[r²SCAN] Pd4Cu2Au3 (C2/m, no. 12): formation energy relative to the convex hull = 35 meV atom⁻¹, cohesive energy = 3.92 eV atom⁻¹, total DOS at the Fermi energy = 0.40 per eV per atom, band value of the electronic specific heat coefficient = 8.46 mJ/(mol K²), mass density = 14 g/cm3, formation energy with SOC = -0.098 eV atom⁻¹
[r²SCAN] TiCuZn2 (P4/mmm, no. 123): formation energy relative to the convex hull = 35 meV atom⁻¹, cohesive energy = 3.07 eV atom⁻¹, total DOS at the Fermi energy = 0.38 per eV per atom, band value of the electronic specific heat coefficient = 3.60 mJ/(mol K²), mass density = 7.23 g/cm3
[PBEsol+DMFT] ordered Hf0.5Ti0.5IrAuGa (P-4m2, no. 115): Sommerfeld coefficient γ = 4.592 mJ/(mol K²)
[r²SCAN] Pd4Au4Sn (I4/mmm): formation energy relative to the convex hull = 83 meV atom⁻¹, cohesive energy = 3.89 eV atom⁻¹, total DOS at the Fermi energy = 0.37 per eV per atom, band value of the electronic specific heat coefficient = 7.92 mJ/(mol K²), mass density = 14.73 g/cm3, formation energy with SOC = -0.184 eV atom⁻¹
[r²SCAN] MgPtZn2 (Fm-3m): formation energy relative to the convex hull = 57 meV atom⁻¹, cohesive energy = 3.07 eV atom⁻¹, total DOS at the Fermi energy = 0.27 per eV per atom, band value of the electronic specific heat coefficient = 2.52 mJ/(mol K²), mass density = 9.83 g/cm3, formation energy with SOC = -0.478 eV atom⁻¹
[r²SCAN] LaPd3Al5 (Cmcm, no. 63): formation energy relative to the convex hull = 62 meV atom⁻¹, cohesive energy = 4.57 eV atom⁻¹, total DOS at the Fermi energy = 0.38 per eV per atom, band value of the electronic specific heat coefficient = 8.10 mJ/(mol K²), mass density = 5.91 g/cm3
[r²SCAN] Ti2MnRu (P4/mmm, no. 123): formation energy relative to the convex hull = 3 meV atom⁻¹, cohesive energy = 5.21 eV atom⁻¹, total DOS at the Fermi energy = 0.48 per eV per atom, band value of the electronic specific heat coefficient = 4.56 mJ/(mol K²), mass density = 7.47 g/cm3
[PBEsol+DMFT] Sr2NiAuN (P4/mmm): Sommerfeld coefficient γ = 2.905 mJ/(mol K²)